Simulation summary

KAlH4P4O14 (space group P-1), at 300 K by r²SCAN+rVV10 → median velocity of phonons carrying heat along the worst-conducting direction 1.7 km/s
GaVO3 (space group Cmcm), at 600 K by r²SCAN+U → median group velocity of heat-carrying phonons along the direction of highest thermal conductivity 3.5 km/s, median relaxation time τ of the heat carriers in the direction of maximum thermal conductivity 3.2 ps
GaGeAsS (space group P3m1), at 600 K by r²SCAN+rVV10 → median group velocity of heat-carrying phonons along the direction of highest thermal conductivity 2.0 km/s, median relaxation time τ of the heat carriers in the direction of maximum thermal conductivity 14 ps
Sr2MnAlO5 (space group Ima2), at 300 K by r²SCAN+U → median velocity of phonons carrying heat along the worst-conducting direction 2.5 km/s, median lifetime of the phonons responsible for heat conduction along the hardest heat-flow direction 6.8 ps
K3Eu(PO4)2 (space group P21/m), at 300 K by r2SCAN → median heat-carrier speed 2.6 km/s